Simulation summary

Crystal  Symmetry  Functional  Result
Ba1 C1 F2 Mn1 O3  P6_3/m, #176  r2SCAN+U  electric field gradient (EFG) Vzz at barium nuclei 1.76 ×10²¹ V/m²; electric field gradient asymmetry η at the barium nucleus 0.00; absolute value of the nuclear quadrupole coupling constant of barium 10.1 MHz; highest NQR transition frequency for Ba 5.03 MHz; electric field gradient (EFG) Vzz at manganese nuclei -4.38 ×10²¹ V/m²; electric field gradient asymmetry η at the manganese nucleus 0.01
Rh2PdSb  I4/mmm  DFT (r2SCAN)  electric field gradient (EFG) Vzz at antimony nuclei -4.69 ×10²¹ V/m²; electric field gradient asymmetry η at the antimony nucleus 0.00; absolute value of the nuclear quadrupole coupling constant of antimony 61.5 MHz; highest NQR transition frequency for Sb 18.5 MHz
La5RuPb3  P63/mcm  DFT (r2SCAN)  electric field gradient (EFG) Vzz at ruthenium nuclei -0.47 ×10²¹ V/m²; electric field gradient asymmetry η at the ruthenium nucleus 0.00; absolute value of the nuclear quadrupole coupling constant of ruthenium 5.27 MHz; highest NQR transition frequency for Ru 1.58 MHz; electric field gradient (EFG) Vzz at lead nuclei 35.3 ×10²¹ V/m²; electric field gradient asymmetry η at the lead nucleus 0.60
Br8 Ca1 K3 Tl3  R-3m, #166  r2SCAN+rVV10  electric field gradient (EFG) Vzz at potassium nuclei 0.75 ×10²¹ V/m²; electric field gradient asymmetry η at the potassium nucleus 0.55; absolute value of the nuclear quadrupole coupling constant of potassium 1.09 MHz; highest NQR transition frequency for K 0.570 MHz; electric field gradient (EFG) Vzz at thallium nuclei 4.45 ×10²¹ V/m²; electric field gradient asymmetry η at the thallium nucleus 0.70
Ca2Ag2Sn3  Cmcm  DFT (r2SCAN)  electric field gradient (EFG) Vzz at silver nuclei -2.45 ×10²¹ V/m²; electric field gradient asymmetry η at the silver nucleus 0.24
Al9 Rh4 Sc11  Cmmm, #65  DFT (r2SCAN)  electric field gradient (EFG) Vzz at rhodium nuclei 12.9 ×10²¹ V/m²; electric field gradient asymmetry η at the rhodium nucleus 0.78
Al2 Bi1 Pd9  P4/mmm, #123  DFT (r2SCAN)  electric field gradient (EFG) Vzz at aluminum nuclei -0.10 ×10²¹ V/m²; electric field gradient asymmetry η at the aluminum nucleus 0.00; absolute value of the nuclear quadrupole coupling constant of aluminum 0.354 MHz; highest NQR transition frequency for Al 0.106 MHz; electric field gradient (EFG) Vzz at bismuth nuclei 12.5 ×10²¹ V/m²; electric field gradient asymmetry η at the bismuth nucleus 0.00
MoCrIr6  P-6m2  DFT (r2SCAN)  electric field gradient (EFG) Vzz at molybdenum nuclei -2.41 ×10²¹ V/m²; electric field gradient asymmetry η at the molybdenum nucleus 0.00; absolute value of the nuclear quadrupole coupling constant of molybdenum 1.28 MHz; highest NQR transition frequency for Mo 0.384 MHz; electric field gradient (EFG) Vzz at chromium nuclei -0.37 ×10²¹ V/m²; electric field gradient asymmetry η at the chromium nucleus 0.00
Ge5 Sb1 Y8  I-4, #82  DFT (r2SCAN)  electric field gradient (EFG) Vzz at antimony nuclei 8.68 ×10²¹ V/m²; electric field gradient asymmetry η at the antimony nucleus 0.00; absolute value of the nuclear quadrupole coupling constant of antimony 114 MHz; highest NQR transition frequency for Sb 34.2 MHz
Mn9 Sc1 W2  C2, #5  DFT (r2SCAN)  electric field gradient (EFG) Vzz at scandium nuclei 1.61 ×10²¹ V/m²; electric field gradient asymmetry η at the scandium nucleus 0.22; absolute value of the nuclear quadrupole coupling constant of scandium 8.54 MHz; highest NQR transition frequency for Sc 1.82 MHz; electric field gradient (EFG) Vzz at tungsten nuclei 7.98 ×10²¹ V/m²; electric field gradient asymmetry η at the tungsten nucleus 0.55
Ag7 F12 Sc1  R-3, #148  DFT (r2SCAN)  electric field gradient (EFG) Vzz at scandium nuclei 1.78 ×10²¹ V/m²; electric field gradient asymmetry η at the scandium nucleus 0.00; absolute value of the nuclear quadrupole coupling constant of scandium 9.46 MHz; highest NQR transition frequency for Sc 2.03 MHz
La1 Rh6 Si1 Sn3  P-6m2, #187  DFT (r2SCAN)  electric field gradient (EFG) Vzz at lanthanum nuclei -4.25 ×10²¹ V/m²; electric field gradient asymmetry η at the lanthanum nucleus 0.00; absolute value of the nuclear quadrupole coupling constant of lanthanum 21.2 MHz; highest NQR transition frequency for La 4.53 MHz; electric field gradient (EFG) Vzz at tin nuclei 12.0 ×10²¹ V/m²; electric field gradient asymmetry η at the tin nucleus 0.56
La2Pd4CuGe3  P-4m2  DFT (r2SCAN)  electric field gradient (EFG) Vzz at lanthanum nuclei -3.01 ×10²¹ V/m²; electric field gradient asymmetry η at the lanthanum nucleus 0.48; absolute value of the nuclear quadrupole coupling constant of lanthanum 15.0 MHz; highest NQR transition frequency for La 3.13 MHz; electric field gradient (EFG) Vzz at copper nuclei 4.01 ×10²¹ V/m²; electric field gradient asymmetry η at the copper nucleus 0.00
Sr2CuZn7  P-4m2  DFT (r2SCAN)  electric field gradient (EFG) Vzz at strontium nuclei -0.59 ×10²¹ V/m²; electric field gradient asymmetry η at the strontium nucleus 0.01; absolute value of the nuclear quadrupole coupling constant of strontium 4.37 MHz; highest NQR transition frequency for Sr 0.728 MHz; electric field gradient (EFG) Vzz at copper nuclei 3.30 ×10²¹ V/m²; electric field gradient asymmetry η at the copper nucleus 0.00
Au2 Ge2 Mg2 Sr1  R-3m, #166  DFT (r2SCAN)  electric field gradient (EFG) Vzz at strontium nuclei 0.56 ×10²¹ V/m²; electric field gradient asymmetry η at the strontium nucleus 0.00; absolute value of the nuclear quadrupole coupling constant of strontium 4.15 MHz; highest NQR transition frequency for Sr 0.691 MHz; electric field gradient (EFG) Vzz at magnesium nuclei 0.57 ×10²¹ V/m²; electric field gradient asymmetry η at the magnesium nucleus 0.00
As1 S6 Sb3  Pmc2_1, #26  r2SCAN+rVV10  electric field gradient (EFG) Vzz at arsenic nuclei -14.3 ×10²¹ V/m²; electric field gradient asymmetry η at the arsenic nucleus 0.02; absolute value of the nuclear quadrupole coupling constant of arsenic 108 MHz; highest NQR transition frequency for As 53.9 MHz
Ca1 Rh2 Zn4  P4_2/mnm, #136  DFT (r2SCAN)  electric field gradient (EFG) Vzz at zinc nuclei 4.98 ×10²¹ V/m²; electric field gradient asymmetry η at the zinc nucleus 0.37; absolute value of the nuclear quadrupole coupling constant of zinc 14.7 MHz; highest NQR transition frequency for Zn 4.29 MHz
RbCO2F  P21/m  DFT (r2SCAN)  electric field gradient (EFG) Vzz at rubidium nuclei 3.34 ×10²¹ V/m²; electric field gradient asymmetry η at the rubidium nucleus 0.73; absolute value of the nuclear quadrupole coupling constant of rubidium 10.8 MHz; highest NQR transition frequency for Rb 5.85 MHz; electric field gradient (EFG) Vzz at carbon nuclei -3.80 ×10²¹ V/m²; electric field gradient asymmetry η at the carbon nucleus 0.12
Be8 Mo3 Ru1  P3m1, #156  DFT (r2SCAN)  electric field gradient (EFG) Vzz at ruthenium nuclei -1.44 ×10²¹ V/m²; electric field gradient asymmetry η at the ruthenium nucleus 0.00; absolute value of the nuclear quadrupole coupling constant of ruthenium 16.0 MHz; highest NQR transition frequency for Ru 4.81 MHz
Ba2 Bi4 Mg2 Sc1  C2/m, #12  r2SCAN+rVV10  electric field gradient (EFG) Vzz at barium nuclei 1.27 ×10²¹ V/m²; electric field gradient asymmetry η at the barium nucleus 0.91; absolute value of the nuclear quadrupole coupling constant of barium 7.26 MHz; highest NQR transition frequency for Ba 4.11 MHz; electric field gradient (EFG) Vzz at scandium nuclei -1.37 ×10²¹ V/m²; electric field gradient asymmetry η at the scandium nucleus 0.61
Rb2SrP4O12  I-4  DFT (r2SCAN)  electric field gradient (EFG) Vzz at rubidium nuclei -5.08 ×10²¹ V/m²; electric field gradient asymmetry η at the rubidium nucleus 0.28; absolute value of the nuclear quadrupole coupling constant of rubidium 16.4 MHz; highest NQR transition frequency for Rb 8.31 MHz; electric field gradient (EFG) Vzz at strontium nuclei -1.10 ×10²¹ V/m²; electric field gradient asymmetry η at the strontium nucleus 0.00
Au7 Mn1  I4/mmm, #139  DFT (r2SCAN)  electric field gradient (EFG) Vzz at manganese nuclei -0.21 ×10²¹ V/m²; electric field gradient asymmetry η at the manganese nucleus 0.00; absolute value of the nuclear quadrupole coupling constant of manganese 1.70 MHz; highest NQR transition frequency for Mn 0.511 MHz
Cu1 Ge1 Nb1  I4/mmm, #139  DFT (r2SCAN)  electric field gradient (EFG) Vzz at niobium nuclei -2.63 ×10²¹ V/m²; electric field gradient asymmetry η at the niobium nucleus 0.00; absolute value of the nuclear quadrupole coupling constant of niobium 20.3 MHz; highest NQR transition frequency for Nb 3.39 MHz; electric field gradient (EFG) Vzz at copper nuclei -3.57 ×10²¹ V/m²; electric field gradient asymmetry η at the copper nucleus 0.12
C3 La3 Mn1  Cmcm, #63  DFT (r2SCAN)  electric field gradient (EFG) Vzz at manganese nuclei 6.53 ×10²¹ V/m²; electric field gradient asymmetry η at the manganese nucleus 0.69; absolute value of the nuclear quadrupole coupling constant of manganese 52.1 MHz; highest NQR transition frequency for Mn 14.5 MHz
Ge1 La3 P1  Pmmn, #59  r2SCAN+rVV10  electric field gradient (EFG) Vzz at germanium nuclei -3.99 ×10²¹ V/m²; electric field gradient asymmetry η at the germanium nucleus 0.97; absolute value of the nuclear quadrupole coupling constant of germanium 18.9 MHz; highest NQR transition frequency for Ge 2.90 MHz; electric field gradient (EFG) Vzz at phosphorus nuclei 1.49 ×10²¹ V/m²; electric field gradient asymmetry η at the phosphorus nucleus 0.91
Ag2 Ba1 Se2  P-3m1, #164  r2SCAN+rVV10  electric field gradient (EFG) Vzz at silver nuclei 0.67 ×10²¹ V/m²; electric field gradient asymmetry η at the silver nucleus 0.00; electric field gradient (EFG) Vzz at barium nuclei -1.21 ×10²¹ V/m²; electric field gradient asymmetry η at the barium nucleus 0.00; absolute value of the nuclear quadrupole coupling constant of barium 6.91 MHz; highest NQR transition frequency for Ba 3.46 MHz
CsTmP4O12·6H2O  C2/c, #15  DFT (r2SCAN)  electric field gradient (EFG) Vzz at cesium nuclei -5.93 ×10²¹ V/m²; electric field gradient asymmetry η at the cesium nucleus 0.45; absolute value of the nuclear quadrupole coupling constant of cesium 0.492 MHz; highest NQR transition frequency for Cs 0.103 MHz
Cs1 Ge1 O1 Rb1 S1 Se1  C2/m, #12  r2SCAN+rVV10  electric field gradient (EFG) Vzz at sulfur nuclei 16.0 ×10²¹ V/m²; electric field gradient asymmetry η at the sulfur nucleus 0.10; absolute value of the nuclear quadrupole coupling constant of sulfur 26.8 MHz; highest NQR transition frequency for S 13.4 MHz
iron(III) niobate  C2/m, #12  r2SCAN+U  electric field gradient (EFG) Vzz at iron nuclei -1.47 ×10²¹ V/m²; electric field gradient asymmetry η at the iron nucleus 0.73; electric field gradient (EFG) Vzz at niobium nuclei -1.89 ×10²¹ V/m²; electric field gradient asymmetry η at the niobium nucleus 0.75; absolute value of the nuclear quadrupole coupling constant of niobium 14.6 MHz; highest NQR transition frequency for Nb 2.33 MHz
cobalt digermanide  C2/m, #12  DFT (r2SCAN)  electric field gradient (EFG) Vzz at cobalt nuclei 1.40 ×10²¹ V/m²; electric field gradient asymmetry η at the cobalt nucleus 0.60; absolute value of the nuclear quadrupole coupling constant of cobalt 14.2 MHz; highest NQR transition frequency for Co 2.93 MHz
Ba2AcUO6  P21/c  r2SCAN+U  electric field gradient (EFG) Vzz at barium nuclei -9.21 ×10²¹ V/m²; electric field gradient asymmetry η at the barium nucleus 0.16; absolute value of the nuclear quadrupole coupling constant of barium 52.5 MHz; highest NQR transition frequency for Ba 26.4 MHz; electric field gradient (EFG) Vzz at actinium nuclei 10.9 ×10²¹ V/m²; electric field gradient asymmetry η at the actinium nucleus 0.15
Ca6RhAu2  P-62m  DFT (r2SCAN)  electric field gradient (EFG) Vzz at rhodium nuclei 5.89 ×10²¹ V/m²; electric field gradient asymmetry η at the rhodium nucleus 0.00